Compound; Space group; Functional; Volume of the unit cell [Å³]; Number of atoms in the cell; Volume per atom [Å³]
GeHfO4; Cmmm; SevenNet-l3i5+D3(BJ) (machine-learned potential); 132.8; 12; 11.07